DFT results

Calculations on the diamond(001)–Ti3Pd5 interface with r²SCAN yield an interface energy of 3.51 J/m². Calculations on the Si(110)–HfNi2Ga interface with r²SCAN yield an interface energy of 0.25 J/m². With r²SCAN, we obtain for the InGaP2(001)–CuAl interface an interface energy of 0.69 J/m². Calculations on the AlGaAs2(001)–PdSi interface with r²SCAN yield an interface energy of 0.88 J/m². Calculations on the Ga2AsP(110)–ZrB2 interface with r²SCAN yield an interface energy of 1.37 J/m². With r²SCAN, we obtain for the GaN(000-1)–RhTe interface an interface energy of 1.42 J/m². Calculations on Pd3Pb on AlN(0001) with r²SCAN yield an interface energy of 1.99 J/m². With r²SCAN, we obtain for V on SiGe(110) an interface energy of 0.303 J/m². Calculations on Sr5Si3 on InGaAs2(110) with r²SCAN yield an interface energy of -0.71 J/m². With r²SCAN, we obtain for the diamond(111)–HfSn interface an interface energy of 2.73 J/m². With r²SCAN, we obtain for the β-Ga2O3(010)–NbCrN interface an interface energy of 0.33 J/m². With r²SCAN, we obtain for the β-Ga2O3(001)–Ni2Ga3 interface an interface energy of 1.53 J/m². Calculations on the 6H-SiC(0001)–TiRe interface with r²SCAN yield an interface energy of 1.99 J/m². With r²SCAN, we obtain for the AlN(000-1)–LaIr5 interface an interface energy of 1.24 J/m². With r²SCAN, we obtain for the diamond(001)–MgB2 interface an interface energy of 3.73 J/m². Calculations on the α-Ga2O3(0001)–VRh3 interface with r²SCAN yield an interface energy of 1.26 J/m². With r²SCAN, we obtain for the AlN(000-1)–Sc3Si5 interface an interface energy of 1.41 J/m². With r²SCAN, we obtain for V3Ir on AlGaN2(0001) an interface energy of 1.26 J/m². Calculations on the β-Ga2O3(001)–Nb5Si3 interface with r²SCAN yield an interface energy of 1.62 J/m². Calculations on the InP(001)–HfSi interface with r²SCAN yield an interface energy of 0.45 J/m². With r²SCAN, we obtain for Ru on Ga2AsSb(001) an interface energy of 0.902 J/m². With r²SCAN, we obtain for the ZnO(10-10)–La3In interface an interface energy of -5.50 J/m². Calculations on WIr on ZnO(000-1) with r²SCAN yield an interface energy of 2.48 J/m². With r²SCAN, we obtain for the In2AsP(001)–TaGe2 interface an interface energy of 1.05 J/m². With r²SCAN, we obtain for Nb3Au on ZnTe(110) an interface energy of 0.92 J/m². With r²SCAN, we obtain for Ni3Sn4 on 4H-SiC(0001) an interface energy of 1.63 J/m². With r²SCAN, we obtain for the ZnS(001)–Tm interface an interface energy of -3.97 J/m². With r²SCAN, we obtain for LaPd5 on Cd2SeTe(110) an interface energy of -0.12 J/m². With r²SCAN, we obtain for the β-Ga2O3(001)–Cr3Ga interface an interface energy of 2.06 J/m². With r²SCAN, we obtain for the 6H-SiC(0001)–MgCu2 interface an interface energy of 1.60 J/m². With r²SCAN, we obtain for the InGaP2(110)–VGe2 interface an interface energy of 0.92 J/m². Calculations on the InAlAs2(001)–PtGe interface with r²SCAN yield an interface energy of 0.73 J/m².